First-principles data

Q: What does r2SCAN meta-GGA give for orthorhombic Li2PdSe2 (lithium palladium selenide) (Cmc21, orthorhombic)?
A: The electron effective mass along the a axis is 0.24 m_e, the electron effective mass along c is 0.47 m_e and the electron effective mass along the b axis is 2.9 m_e.